- monoclinic HfO2 (space group P21/c), Sc on Hf's site next to Si on Hf's site: DFT-HSE06 (remark: the host may rearrange around Sc_Hf(+1)) binding energy (positive if they attract) (Fermi level at the host's own trapped hole's level) 0.42 eV
- wurtzite GaN (space group P63mc), Be on Ga's site next to Ge on Ga's site: DFT-r2SCAN binding energy (positive if they attract) (Be_Ga(-1) + Ge_Ga(+1) → Be_Ga–Ge_Ga(0)) 0.49 eV
- wurtzite ZnO (space group P63mc), N on O's site next to S on O's site: DFT-HSE06 (remark: N_O–S_O(+4) may not be converged; N_O–S_O can rearrange into a lower defect; the host may rearrange around N_O(+3)) binding energy (positive if they attract) (N_O(+3) + S_O(0) + h⁺ → N_O–S_O(+4)) 0.90 eV
- HfZrO4 (space group Pc), Al on Hf's site next to Ga on Hf's site, an ordered alloy: DFT-r2SCAN binding energy (positive if they attract) (Al_Hf(-1) + Ga_Hf(-1) → Al_Hf–Ga_Hf(-2)) 0.15 eV
- 4H-SiC, Si_{C}–F_{C} complex: DFT-r2SCAN binding energy (positive if they attract) (F_C(+3) + Si_C(0) → F_C–Si_C(+3)) 0.25 eV, binding energy (positive if they attract) (F_C(+1) + Si_C(0) → F_C–Si_C(+1)) 1.39 eV, binding energy (positive if they attract) (F_C(0) + Si_C(0) → F_C–Si_C(0)) 1.46 eV, binding energy (positive if they attract) (F_C(-1) + Si_C(0) → F_C–Si_C(-1)) 1.38 eV
- monoclinic ZrO2 (space group P21/c), Ge_{Zr}–C_{O} complex: DFT-HSE06 (remark: some electrons of C_O–Ge_Zr(-4) may be the host's own) binding energy (positive if they attract) (Fermi level at the conduction band's bottom) -0.82 eV